Computed values

Calculations on orthorhombic Nb-Mo-Al compound NbMo$_2$Al$_9$ (#69) with WC yield a unit cell volume (Z = 4) of 730.4 Å³.